Simulation summary

We ran r2SCAN on V6Mo (R-3) (-1.5% biaxial strain in the (0001) plane) and found that its lowest optical phonon frequency at Γ (imaginary shown as negative) is 149.3 1/cm. We ran HSE06 on In2RhAu (P4/mmm, #123) and found that its lowest optical phonon frequency at Γ (imaginary shown as negative) is 25.79 1/cm. When 1T-NbSe2 (at p = 4 GPa) is calculated with HSE06+D3(BJ), the lowest optical phonon frequency at Γ (imaginary shown as negative) is 168.2 1/cm. We ran GFN1-xTB (tight binding) on GeSi5C2 (Pmm2) (+2.4% uniaxial strain along [100]) and found that its lowest optical phonon frequency at Γ (imaginary shown as negative) is 102.9 1/cm.